Computed values

Formula  Space group  Case  Functional  Remark  Result
Tl2PdBr3F  No. 38  -  r2SCAN+rVV10  -  computed min. direct gap 1.28 eV; bandgap calculated with spin–orbit coupling (SOC) 0.75 eV
wurtzite aluminum nitride  -  W(i) diffusion, charge state +2, unpaired electrons: 2  DFT-r2SCAN  this method missed its lab check  hopping barrier within the (0 0 1) plane 1.86 eV
(10-10)-oriented SrRh2O6 surface  No. 162  terminated by a half-occupied layer of SrO2 over Rh, from the bulk band edges  DFT-HSE06  -  surface electron affinity χ 4.68 eV
(10-2)-oriented AgNi(SO4)2 surface  No. 2  terminated by O over O  DFT-r2SCAN  -  directionally averaged tensile surface stress 1.1 N/m
Ta2PtPd4  C2/m  (100) surface, 8.9 Å film  DFT-PBEsol  -  electronic density of states near the Fermi level (within about 0.2 eV) 0.650 states/eV per atom
La5AgAl4  No. 123  -  DFT-r2SCAN  -  imaginary part of the interband dielectric function at 0.5 eV 33; imaginary part of the interband dielectric function at 0.75 eV 35; imaginary part of the interband dielectric function at 1 eV 38; imaginary part of the interband dielectric function at 1.25 eV 44; imaginary part of the interband dielectric function at 1.5 eV 39; imaginary part of the interband dielectric function at 2 eV 21
glassy Sb20Se14Te66  -  -  r2SCAN+rVV10  a learned potential made the glass  harmonic heat capacity at 500 K 0.207 kJ/(kg K); harmonic heat capacity at 600 K 0.207 kJ/(kg K)
InGa6As7  No. 160  -  PET-OMAD-S (machine-learned potential)  -  lowest zone-centre optic mode frequency (negative when imaginary) 29.16 cm-1; directionally averaged lattice thermal conductivity κL at 300 K 15.65 W/mK; lattice thermal conductivity κ⊥ (normal to c) at 300 K 17.27 W/mK; c-axis κ_lat at 300 K 12.41 W/mK; average κL at 300 K (isotopically pure) 15.81 W/mK
Ca3MgSn  No. 63  -  DFT-r2SCAN  -  orbital-resolved DOS at EF for Ca 3d (eV⁻¹ per Ca atom) 0.45; orbital-resolved DOS at EF for Sn 5s (eV⁻¹ per Sn atom) 0.031; orbital-resolved DOS at EF for Sn 5p (eV⁻¹ per Sn atom) 0.16
NaNpS2  I41/amd  -  r2SCAN shifted to the HSE06 gap  -  RI (long-wavelength limit) 2.60; ε∞ 6.75; 589 nm refractive index 2.39; birefringence Δn at long wavelengths 0.334; birefringence at 589 nm 0.760; energy at which direct absorption first reaches 1 per micrometre 1.37 eV
La6RhSe5  No. 12  -  r2SCAN+rVV10  -  reflectance at a wavelength of 450 nm 31 %; reflectance at a wavelength of 550 nm 19 %; reflectance at a wavelength of 633 nm 25 %; reflectance at a wavelength of 650 nm 26 %
Cu2ZnSiS4  Pmn21  -  DFT (LDA)  -  E_form -0.62 eV/atom
Ba8AuGa2  No. 12  -  DFT-r2SCAN  -  energy above the ground-state hull 24 meV per atom; cohesive energy of the solid 2.63 eV/atom; ρ 4.98 g/cc; E_form (SOC) -0.316 eV/atom
Bi3InSn2Se8  No. 12  -  r2SCAN with spin–orbit coupling  The undoped crystal's own electrons and holes change the coefficient by 10 μV/K or more up to 10²⁰ per cm³ at 300 K, up to 10²⁰ at 600 K and up to 10²¹ at 900 K, and the second set's often at heavier doping and lower temperature too. Those values, of which some even have their sign reversed, hang on the gap, and on giving electrons and holes the same relaxation time. r2SCAN usually makes a gap too narrow. HSE06 gives these bands a gap of 0.08 eV  zero-doping Seebeck coefficient at 300 K in the third most conductive principal direction 242 μV/K; zero-doping Seebeck coefficient at 600 K in the third most conductive principal direction 226 μV/K; zero-doping Seebeck coefficient at 900 K in the third most conductive principal direction 228 μV/K
ordered MgTe0.75S0.25  No. 25  -  r2SCAN+rVV10  -  me* along c 0.28 m₀; electron effective mass along the b axis 0.29 m₀; electron effective mass me* along the a direction 0.31 m₀
ScMgZr2  No. 99  -  DFT-r2SCAN  -  shortest Sc–Zr bond length 3.17 Å; first-neighbor distance r(Zr–Zr) 3.19 Å; shortest Mg–Zr bond length 3.22 Å
Mg2ZnSe2S  No. 36  Vac(S)  DFT-HSE06  -  (2+/0) transition level above the valence band 1.78 eV; (2+/0) transition level below the conduction band 1.75 eV; (0/-) acceptor level above the valence band 3.45 eV; (0/-) acceptor level below the conduction band 0.09 eV
ScTi2Pt2In3  No. 38  -  DFT-r2SCAN  -  unscreened Drude ħω_p 3.27 eV; unscreened plasma energy (minimum over polarisation directions) 2.03 eV; lowest volume plasmon energy Ep 12.94 eV; percentage of solar radiation absorbed by an opaque slab 41 %; luminous transmittance of a 10 nm thick film 19 %; width of the hyperbolic region 0.05 eV
delafossite AgScO2  -  Vac(O)  r2SCAN with HSE06 band edges  further charges may be stable  zero-phonon transition energy for electron capture by the q = +1 defect 1.84 eV; dFC (electron capture, initial charge state +1) 0.44 eV; average vibrational quantum for electron capture by a centre of charge +1 42 meV; lower bound on the electron–phonon coupling strength (Huang–Rhys S) for electron capture at defect charge +1 10.3; classical barrier for electron capture by multiphonon emission at a center of charge +1 1.12 eV; free-to-bound emission peak (radiative electron capture, initial q = +1) 1.40 eV
Ti3VSn2N2  No. 156  -  DFT-r2SCAN  -  density of states at the Fermi level 0.58 per eV per atom
Mg3Cu8Ge  No. 160  -  DFT-r2SCAN  -  color coordinate L* 86; a* -1; CIELAB b* (+ yellow, − blue) 4; CIELAB chroma C* 4
B2 plutonium monotelluride  -  -  r2SCAN+rVV10  -  magnetic moment per atom 3.00 μ_B/atom
La2AsTe  No. 166  neutral Te(As), supercell of 28 atoms  DFT-PBEsol  -  electronic density of states near the Fermi level (within about 0.4 eV) 0.435 states/eV per atom
TlYVCl6  No. 163  -  r2SCAN+U+rVV10  -  me* (DOS) 4.4 m₀; effective density of states in the conduction band at 300 K 2.3e+20 cm⁻³; energy of the next same-spin conduction band above the lowest conduction band 0.02 eV; DOS effective mass m*_DOS (holes) 28 m₀; VB effective density of states at 300 K 3.7e+21 cm⁻³; splitting between the top valence band and the next same-spin band 0.00 eV